Calculated properties

According to r²SCAN, HoNi6Pt24Pb (Pm-3m) has a cell volume V of 482.9 Å³ and a number of formula units Z of 1.
According to r²SCAN+rVV10, Y2Ga (Pnma) has a unit cell volume of 309.7 Å³, a number of atoms in the cell of 12 and a volume per atom of 25.81 Å³.
At the MACE-MPA-0 (machine-learned potential) level, V2Si (I4/mcm) shows a conventional cell volume (Z = 4) of 157.1 Å³ and a volume per atom of 13.09 Å³.
At the LDA level, TaW5 (Cmmm) shows a conventional cell volume (Z = 2) of 187.9 Å³.
At the r²SCAN level, HfPtCuIn (F-43m) shows a unit cell volume of 270.7 Å³, a number of atoms in the cell of 16 and a volume per atom of 16.92 Å³.
At the r²SCAN level, MnNi4In (F-43m) shows a unit cell volume of 305.3 Å³, a number of atoms in the cell of 24 and a volume per atom of 12.72 Å³.
At the HSE06 level, AgAlS2 (R3m) shows a conventional cell volume (hexagonal axes) of 221.5 Å³, a number of formula units Z of 3 and a volume per atom of 18.46 Å³.
At the SevenNet-l3i5 (machine-learned potential) level, InGa2AlSbAs3 (Cm) shows a volume of the unit cell (16 atoms) of 424.3 Å³.
At the PBEsol level, Ta2NbCo2Mo4 (C2/m) shows a volume of the unit cell of 269.7 Å³, a number of atoms in the cell of 18 and a volume per atom of 14.98 Å³.
According to PBEsol, wurtzite ZnO (P63mc) has a unit cell volume (Z = 2) of 47.19 Å³ and a volume per atom of 11.80 Å³.
According to r²SCAN, zinc fluorosilicate (R-3) has a volume of the unit cell (hexagonal axes, Z = 3) of 265.0 Å³ and a volume per atom of 11.04 Å³.
At the SevenNet-l3i5+D3(BJ) (machine-learned potential) level, C22H2F10O2Se3 (P-1) shows a cell volume (Z = 2) of 1056 Å³ and a volume per atom of 13.54 Å³.